Computed values

monoclinic cesium hydrogen sulfate by r2SCAN → electron density of states mass 0.50 m_e, effective density of conduction states at 300 K 8.8e+18 per cm³, distance to the next conduction band 1.47 eV, hole mass 29 m_e, hole density of states mass 20 m_e, effective density of valence states at 300 K 2.3e+21 per cm³
Al2NP in P3m1 by LDA → volume 14.7 Å³ per atom
F6In2RbY in R3, under an applied pressure of 3 GPa by r2SCAN → volume 18.4 Å³ per atom
4M-yttrium fluoroselenide, Eu atom occupying an Y lattice site, Wyck. 2e, frac. coords 0.54 0.25 0.37, defect's lowest-energy growth limit by r2SCAN with HSE06 band edges → formation energy with Fermi level in mid gap 0.33 eV